Formula; Space group; System; Theory; Result; experiment
MnHfV2O8; I-4m2; -; r2SCAN+U; "D_calc 5.40 g/cm3; energy relative to competing phases 16 meV atom⁻¹"; -
AuCu2In; P-3m1; -; DFT-PBEsol; "D_calc 11.55 g/cm3; average nearest-neighbor distance ⟨dNN⟩ 2.665 Å; cell parameter a 2.966 Å; c-axis lattice parameter 8.284 Å; average Cu-site bond length (12 nearest neighbors) 2.827 Å"; -
Ti4VSi3; I4/mcm, tetragonal; -; DFT-r2SCAN; "D_calc 4.63 g/cm3; energy relative to competing phases 18 meV atom⁻¹; E_coh per atom 5.46 eV atom⁻¹; density of states at the Fermi level 0.66 per eV per atom"; -
SrLaF5; P4/mmm, tetragonal; -; r2SCAN+rVV10; "D_calc 5.60 g/cm3; energy relative to competing phases 90 meV atom⁻¹; E_coh per atom 5.87 eV atom⁻¹"; -
potassium calcium iodide; Cmcm, orthorhombic; -; r2SCAN+rVV10; "D_calc 3.88 g/cm3; energy relative to competing phases -10 meV atom⁻¹; E_coh per atom 3.30 eV atom⁻¹"; density = 3.81 g/cm³
hexagonal cupric sulfide; -; -; DFT-PBEsol; "D_calc 4.86 g/cm3; density of states at the Fermi level 0.28 per eV per atom"; density = 4.682 g/cm³ (covellite, 298 K, X-ray density)
Mg3Ag12Hg3Ga2; R32, rhombohedral; -; DFT-PBEsol; "D_calc 9.90 g/cm3; density of states at the Fermi level 0.23 per eV per atom"; -
Bi3InSe6; P21/m, monoclinic; -; r2SCAN+rVV10; "D_calc 7.15 g/cm3; E_coh per atom 3.11 eV atom⁻¹"; -
Cs3Sb7; P21; -; r2SCAN+rVV10; "D_calc 4.66 g/cm3; energy relative to competing phases 68 meV atom⁻¹; E_coh per atom 2.53 eV atom⁻¹"; -
SrSi2O5; C2/c, monoclinic; -; DFT-PBE; "D_calc 4.23 g/cm3; energy relative to competing phases 157 meV atom⁻¹; E_coh per atom 6.06 eV atom⁻¹"; -
pyrite iridium diselenide; -; -; DFT-PBE; "D_calc 10.29 g/cm3; energy relative to competing phases 106 meV atom⁻¹; E_coh per atom 4.42 eV atom⁻¹; density of states at the Fermi level 0.90 per eV per atom"; -
rhombohedral praseodymium aluminate; -; -; DFT-r2SCAN; "D_calc 6.69 g/cm3; energy relative to competing phases -98 meV atom⁻¹"; -
Na(NH3)BH4; Cc; no spin; DFT-r2SCAN; "D_calc 0.90 g/cm3; E_coh per atom 3.19 eV atom⁻¹"; -
CsTi2Cl7; P2/c, monoclinic; -; DFT-PBE; "D_calc 2.77 g/cm3; energy relative to competing phases 22 meV atom⁻¹; E_coh per atom 3.88 eV atom⁻¹"; -
RaAgO2; P4/mmm, tetragonal; -; r2SCAN+rVV10; "D_calc 8.65 g/cm3; energy relative to competing phases -13 meV atom⁻¹; E_coh per atom 4.20 eV atom⁻¹; density of states at the Fermi level 0.15 per eV per atom"; -
Ra2Ba3Br10; Amm2, orthorhombic; -; r2SCAN+rVV10; "D_calc 5.30 g/cm3; energy relative to competing phases 24 meV atom⁻¹; E_coh per atom 4.17 eV atom⁻¹"; -
MgIrCuSn; F-43m, cubic; -; r2SCAN+rVV10; "D_calc 10.57 g/cm3; energy relative to competing phases 101 meV atom⁻¹; E_coh per atom 4.45 eV atom⁻¹; density of states at the Fermi level 0.38 per eV per atom"; -
CsCu2S2; Pnnm; -; rev-vdW-DF2; "D_calc 4.78 g/cm3; density of states at the Fermi level 0.528 per eV per atom"; -
Cs2NaGaI6; Fm-3m, cubic; -; r2SCAN+rVV10; "D_calc 4.58 g/cm3; energy relative to competing phases 97 meV atom⁻¹; E_coh per atom 2.61 eV atom⁻¹"; -
PdAs; P63/mmc; -; DFT-r2SCAN; "D_calc 8.64 g/cm3; energy relative to competing phases 67 meV atom⁻¹; E_coh per atom 3.78 eV atom⁻¹; density of states at the Fermi level 0.43 per eV per atom"; -
Cr3GaB4; Pmmm; -; DFT-r2SCAN; "D_calc 6.33 g/cm3; energy relative to competing phases 62 meV atom⁻¹; E_coh per atom 5.04 eV atom⁻¹; density of states at the Fermi level 0.20 per eV per atom"; -
ErNb4C5; P63/mmc, hexagonal; -; DFT-r2SCAN; "D_calc 8.28 g/cm3; energy relative to competing phases 53 meV atom⁻¹; density of states at the Fermi level 0.40 per eV per atom"; -
Pa3Os2RhP3; P-6m2, hexagonal; -; DFT-r2SCAN; "D_calc 12.84 g/cm3; energy relative to competing phases 12 meV atom⁻¹; E_coh per atom 6.73 eV atom⁻¹; density of states at the Fermi level 0.53 per eV per atom"; -
Na2WO4; Cmcm; -; DFT-r2SCAN; "D_calc 4.65 g/cm3; energy relative to competing phases 45 meV atom⁻¹; E_coh per atom 5.36 eV atom⁻¹"; -